[MACE-MPA-0 (machine-learned potential)] vanadium disilicide in Fddd: unit cell volume (Z = 8) = 301.5 Å³, volume per atom = 12.56 Å³